- Sc5RuIr4 in P4/mmm: r2SCAN distance between the nearest scandium and ruthenium atoms 2.75 angstrom, distance between the nearest scandium and iridium atoms 2.77 angstrom
- rutile SnO2, tantalum–vacancy defect pair (Ta(Sn)–v(O)): HSE06 (1+/3+) charge transition level above the VBM 2.26 eV, (1+/3+) charge transition level below the CBM 0.58 eV
- K3Ho(PO4)2(10-1) slab in P2_1/m, terminated by 3 O over K, from the bulk band edges: HSE06 (remark: 4f levels left out) surface ionization potential 6.46 eV
- non-crystalline Ge–As–Te–Se (29 at.% Ge, 21 at.% As, 42 at.% Te and 8 at.% Se): r2SCAN+rVV10 (remark: a learned potential made the glass) harmonic cV at 100 K 0.191 J/g·K, harmonic cV at 150 K 0.222 J/g·K, harmonic cV at 200 K 0.236 J/g·K, harmonic cV at 250 K 0.243 J/g·K, harmonic cV at room temperature 0.248 J/g·K, harmonic cV at 400 K 0.252 J/g·K
- C4H12BN in P-1: r2SCAN + SOC spin-orbit-induced spin splitting in the valence band 0.00 meV, valence-band spin-splitting coefficient α 0.00 eV Å, magnitude of the conduction-band spin splitting 0.00 meV, CB spin-splitting coefficient α 0.00 eV Å
- Ti2TaO2N(01-13) slab in P3_121: r2SCAN γ_surf 2.06 J/m2
- rhombohedral LaAlO3, lanthanum diffusion via vacancies, -3 charge state: CCSD(T) embedded in RPA+ (remark: In 80 sites r2SCAN's value is 5.07 eV, so it may not be converged with the cell's size; r2SCAN's value in the smaller cell, where this and the later corrections are taken, differs from the larger cell's by 0.32 eV; not checked against measurements) migration barrier for the shortest hop (3.79 Å) 5.18 eV
- amorphous ZrO2, Ce on Zr's site: HSE06 (remark: this method missed its lab check; a learned potential made the glass) 1σ site-to-site variation in the vertical trap level above EV, charge state change 0 to -1 0.24 eV, 1σ site-to-site variation in the vertical trap level above EV, charge state change -1 to 0 0.25 eV